We ran MACE-MPA-0 (machine-learned potential) on Co (P4_132) and found that its volume of the unit cell is 222.9 Å³ and its number of atoms in the cell is 20.
We ran r²SCAN+rVV10 on B10C10Cu4I5LiN10 (Pm) and found that its volume of the unit cell is 1176 Å³ and its number of formula units Z is 2.
When magnesite (MgCO3) (R-3c) is calculated with PBEsol, the volume of the unit cell (hexagonal axes) is 278.5 Å³ and the number of atoms in the cell is 30.
We ran SevenNet-0 (machine-learned potential) on Mn3Te4Zn (R3m) (remark: not the ground state) and found that its volume of the unit cell (hexagonal axes, Z = 3) is 759.0 Å³.
When BaS (R3m) is calculated with PBEsol, the volume of the unit cell (hexagonal axes, 12 atoms) is 381.3 Å³.
We ran PBEsol on GeRu6Si3Zn2 (I4mm) and found that its volume of the unit cell is 307.5 Å³ and its number of formula units Z is 2.
When AgAuMgTi (F-43m) is calculated with r2SCAN, the volume of the unit cell (16 atoms) is 274.2 Å³ and the volume per atom is 17.14 Å³.
When CsHgInBr6 (P312) is calculated with PET-MAD-S 1.6 (machine-learned potential), the volume of the unit cell (Z = 1) is 359.1 Å³.
We ran PBEsol on Al8BaCa (Cmmm) and found that its volume of the unit cell is 437.1 Å³ and its number of formula units Z is 2.
When HfO4V (I-4m2) is calculated with MACE-MPA-0 (machine-learned potential), the volume of the unit cell is 154.2 Å³, the number of atoms in the cell is 12 and the volume per atom is 12.85 Å³.
We ran MACE-MPA-0 (machine-learned potential) on AuPSr (I4_1md) and found that its volume of the unit cell is 283.0 Å³ and its number of atoms in the cell is 12.
We ran PBEsol on CrTa8 (I4/mmm) and found that its volume of the unit cell (Z = 2) is 305.7 Å³.
We ran r2SCAN on La6FeGe2S14 (P3) and found that its volume of the unit cell (Z = 1) is 543.7 Å³.
When C6H18BGaO (P2_1/c) is calculated with rVV10, the volume of the unit cell (Z = 4) is 911.7 Å³ and the volume per atom is 8.441 Å³.
We ran PBEsol on MgNi4Sc (F-43m) and found that its volume of the unit cell (Z = 4) is 308.9 Å³ and its volume per atom is 12.87 Å³.
When alpha-quartz SiO2 (P3221) is calculated with LDA, the volume of the unit cell is 105.8 Å³, the number of atoms in the cell is 9 and the volume per atom is 11.76 Å³.
We ran MACE-MPA-0+D3(BJ) (machine-learned potential) on ZnSc2GeN4 (I-42m) and found that its volume of the unit cell (16 atoms) is 204.0 Å³ and its volume per atom is 12.75 Å³.
We ran r2SCAN on BiITe (P3m1) and found that its volume of the unit cell (Z = 1) is 121.5 Å³ and its volume per atom is 40.51 Å³.
We ran r²SCAN+rVV10 on B3O6Sc (C2) and found that its volume of the unit cell is 224.6 Å³ and its number of atoms in the cell is 20.
We ran PET-OMat-S (machine-learned potential) on Ba2FeO6Zr (Fm-3m) and found that its volume of the unit cell (40 atoms) is 564.3 Å³.
When Al2AsSb (P-4m2) is calculated with LDA, the volume of the unit cell is 102.1 Å³ and the number of atoms in the cell is 4.
We ran PBEsol on Mo2GeN (P63/mmc) (remark: doubtful: it relaxed to a cell whose proportions differ from the given one's by over 8%) and found that its volume of the unit cell (8 atoms) is 101.8 Å³.
We ran r²SCAN+rVV10 on CdCl2-type NiI2 (R-3m) and found that its volume of the unit cell (hexagonal axes) is 263.2 Å³, its number of formula units Z is 3 and its volume per atom is 29.24 Å³.
We ran SevenNet-l3i5 (machine-learned potential) on BaNb2O6Sr (P4/mmm) and found that its volume of the unit cell is 140.2 Å³, its number of formula units Z is 1 and its volume per atom is 14.02 Å³.
We ran PBEsol on Ce2Pt4Sn3Zn (P-4m2) and found that its volume of the unit cell is 209.1 Å³, its number of atoms in the cell is 10 and its volume per atom is 20.91 Å³.
We ran r²SCAN+U on CuVO3 (R3c) and found that its volume of the unit cell (hexagonal axes) is 301.2 Å³, its number of formula units Z is 6 and its volume per atom is 10.04 Å³.
We ran LDA on AlNbO6Pb2 (Pmm2) and found that its volume of the unit cell (Z = 1) is 118.7 Å³.
When AsO6TaTe (P2_1) is calculated with r²SCAN+rVV10, the volume of the unit cell is 261.0 Å³, the number of atoms in the cell is 18 and the volume per atom is 14.50 Å³.
When C3Ge5 (P3m1) is calculated with PBE, the volume of the unit cell is 126.2 Å³ and the number of atoms in the cell is 8.
We ran r2SCAN on BrI2La2N (Ibam) and found that its volume of the unit cell (24 atoms) is 739.7 Å³.
We ran MACE-MPA-0+D3(BJ) (machine-learned potential) on AlGaInP3 (C222_1) and found that its volume of the unit cell (Z = 4) is 529.2 Å³.
We ran vdW-DF2 on CdMg3O4 (Pmmm) and found that its volume of the unit cell (8 atoms) is 89.07 Å³ and its volume per atom is 11.13 Å³.